intermetallic Au3Bi [Pmmn]
functional: MACE-MPA-0 (machine-learned potential)
volume of the unit cell (Z = 2): 172.9 Å³

intermetallic LaYAgZn [F-43m]
functional: MS2
unit-cell volume: 398.1 Å³
number of atoms in the cell: 16

HfSnO4 (hafnium tin oxide) [P2/c]
functional: r²SCANh
cell volume (Z = 2): 144.0 Å³
volume per atom: 12.00 Å³

Tl3Ho3US8 [R-3m]
functional: r²SCAN+rVV10
cell volume V (hexagonal axes, 45 atoms): 1223 Å³

intermetallic Mn3Ir [Pm-3n]
functional: r²SCAN-L
remark: not the ground state; doubtful
unit-cell volume (Z = 2): 100.3 Å³

Na4UHf3S8 (sodium uranium hafnium sulfide) [R-3m]
functional: r2SCAN
conventional cell volume (hexagonal axes, Z = 3): 973.4 Å³

V5Mo3 [P4/mmm]
functional: MACE-MPA-0 (machine-learned potential)
volume of the conventional unit cell (8 atoms): 114.6 Å³
volume per atom: 14.33 Å³

beta-HgS [F-43m]
functional: LDA
unit cell volume (Z = 4): 198.8 Å³

LaVS3 (lanthanum vanadium sulfide) [Pnma]
functional: r²SCAN+rVV10
unit cell volume: 393.6 Å³
number of formula units Z: 4
volume per atom: 19.68 Å³

roquesite (InCuS2)
functional: PET-MAD-S 1.6 (machine-learned potential)
volume of the unit cell: 339.4 Å³
number of atoms in the cell: 16
volume per atom: 21.21 Å³

Sr5ZnGa6S15 (strontium zinc gallium sulfide) [Ama2]
functional: r2SCAN
volume of the unit cell (Z = 4): 2553 Å³

PtHfSSe3 [Cm]
functional: PBE+D3(BJ)
cell volume V (12 atoms): 261.0 Å³

SiB4O8 [Pba2]
functional: r2SCAN
unit-cell volume (Z = 2): 234.3 Å³

intermetallic ThAl3 [P63/mmc]
functional: r2SCAN
unit cell volume (Z = 2): 169.8 Å³

Mn2GdGeC [Cmcm]
functional: PBE+U
cell volume V: 292.2 Å³
number of atoms in the cell: 20

diamond cubic Sn
functional: r2SCAN
volume of the unit cell (8 atoms): 283.0 Å³
volume per atom: 35.37 Å³

Ga3In28AsO48 [P-1]
functional: r2SCAN
cell volume: 1022 Å³
number of formula units Z: 1

rhombohedral NdOF [R-3m]
functional: rev-vdW-DF2
volume of the conventional unit cell (hexagonal axes, 18 atoms): 269.1 Å³

ReRu2Sb (rhenium ruthenium antimonide) [I4/mmm]
functional: SevenNet-0 (machine-learned potential)
unit cell volume: 128.2 Å³
number of formula units Z: 2

Cu2Mn5LiKAs5 [P4/nmm]
functional: r2SCAN
cell volume: 540.1 Å³
number of formula units Z: 2
volume per atom: 19.29 Å³

SiO2 [P6222]
functional: r2SCAN
unit cell volume: 122.8 Å³
number of atoms in the cell: 9

Ti3ZrO8 (titanium zirconium oxide) [Amm2]
functional: PBEsol
volume of the unit cell: 258.2 Å³
number of formula units Z: 2

Pb2SnO4 [Pnma]
functional: SevenNet-0 (machine-learned potential)
conventional cell volume (28 atoms): 543.5 Å³

C5FeS5 [C2/c]
functional: rVV10
unit cell volume: 976.5 Å³
number of atoms in the cell: 44
volume per atom: 22.19 Å³

AgNO3 [R3m]
functional: WC
unit-cell volume (hexagonal axes, Z = 3): 181.5 Å³
volume per atom: 12.10 Å³

GeSi5 [P-3m1]
functional: PBEsol
unit cell volume: 245.0 Å³
number of atoms in the cell: 12

ZnTlGaO4 (zinc thallium gallium oxide) [R3m]
functional: PBEsol
unit cell volume (hexagonal axes, Z = 3): 257.2 Å³

K2PbBr6 (potassium lead bromide) [P21/c]
functional: r²SCAN+rVV10
volume of the unit cell: 591.3 Å³
number of formula units Z: 2

Ba13O12 (barium oxide) [Immm]
functional: optB86b-vdW
cell volume V: 1104 Å³
number of atoms in the cell: 50

rocksaline MoMgN2
functional: HSEsol
unit cell volume (8 atoms): 74.80 Å³
volume per atom: 9.350 Å³

TaV2C (tantalum vanadium carbide) [Cmcm]
functional: r2SCAN
unit cell volume: 188.5 Å³
number of formula units Z: 4

Cu3SbS4 [P-43m]
functional: HSE06
conventional cell volume: 192.8 Å³
number of atoms in the cell: 8
volume per atom: 24.10 Å³